First-principles data

Compound	Space group	Theory	Result
Hg8N4ICl3	P-3m1	PET-OMat-S (machine-learned potential)	volume of the unit cell (16 atoms) 455.6 Å³
güggenite (MgCu2O3)	-	r2SCAN	unit cell volume 119.5 Å³; number of formula units Z 2; volume per atom 9.960 Å³
K4Pt2TeSe3	Cm	MS-PBEl	cell volume V (20 atoms) 598.7 Å³
Co3CdRb4F12	P1	PBE+U	unit cell volume (20 atoms) 334.2 Å³
Ga5Ca4As	P-3m1	r2SCAN	cell volume V (20 atoms) 465.6 Å³
Sn4Sc5	Cmce	r2SCAN	unit cell volume (Z = 4) 865.8 Å³
SnNb5	Cmmm	r2SCAN	unit-cell volume (Z = 2) 222.2 Å³; volume per atom 18.52 Å³
SnMgS2	I4mm	MACE-MPA-0+D3(BJ) (machine-learned potential)	cell volume V 167.6 Å³; number of formula units Z 2; volume per atom 20.95 Å³
CdNiLaH2	P63/mmc	r2SCAN	unit cell volume (10 atoms) 147.5 Å³
AlIr6Sc5	Immm	PET-OMat-S (machine-learned potential)	cell volume (24 atoms) 391.5 Å³
TlAgS2	Pmc21	HSE06	cell volume 206.2 Å³; number of atoms in the cell 8
Os3ReYb2	P63/mmc	r2SCAN	unit cell volume 210.7 Å³; number of formula units Z 2; volume per atom 17.56 Å³
Zr2Ge	P4/nmm	r2SCAN	unit cell volume (Z = 2) 121.0 Å³; volume per atom 20.16 Å³
Pd3Ni5	P4/mmm	EAM (force field)	unit cell volume (Z = 1) 100.6 Å³
half-Heusler NiZrGe	-	r2SCAN	volume of the conventional unit cell 200.9 Å³; number of atoms in the cell 12
V3Sc2O6	Pnma	r2SCAN+U	cell volume (Z = 4) 488.0 Å³